## GaNi7Sb2As2 (I4/mmm, No. 139)
r²SCAN results
interband ε2 (0.5 eV): 62
interband ε2 (0.75 eV): 57
interband ε2 (1 eV): 53
interband ε2 (1.25 eV): 47
interband ε2 (1.5 eV): 36
interband ε2 (2 eV): 20

## Cd2OS (P3m1, No. 156)
r²SCAN results
interband ε2 (3 eV): 1.7
interband ε2 (5 eV): 3.3

## Ga3Ag3Mg (R-3, No. 148)
r²SCAN results
interband ε2 (3 eV): 12
interband ε2 (5 eV): 3.7

## GaTi4C2 (Cmcm, No. 63)
r²SCAN results
interband ε2 (3 eV): 15
interband ε2 (5 eV): 10

## GaZn3Pt4Y2 (P-4m2, No. 115)
r²SCAN results
interband ε2 (3 eV): 8.3
interband ε2 (5 eV): 6.0

## PdNiHf (I4mm, No. 107)
r²SCAN results
interband ε2 (0.5 eV): 37
interband ε2 (0.75 eV): 27
interband ε2 (1 eV): 18
interband ε2 (1.25 eV): 15
interband ε2 (1.5 eV): 13
interband ε2 (2 eV): 11

## Sc4GeAsS2 (P2/m, No. 10)
r²SCAN results
interband ε2 (3 eV): 9.3
interband ε2 (5 eV): 7.1

## Pt7ScGe2 (I4/mmm, No. 139)
r²SCAN results
interband ε2 (3 eV): 17
interband ε2 (5 eV): 9.0